Task: estimate the r2SCAN result for CoPd (P-6m2).
Answer: total spin moment 2.31 μB per formula unit

Task: estimate the PBEsol result for Ag15ZnSiP15N32 (I-4, tetragonal).
Answer: total spin moment 0.00 μB per formula unit

Task: estimate the r2SCAN result for YRuBO5 (P-1, triclinic).
Answer: total spin moment 0.00 μB per formula unit

Task: estimate the r2SCAN result for CrPt5 (Pm, monoclinic).
Answer: total spin moment 0.00 μB per formula unit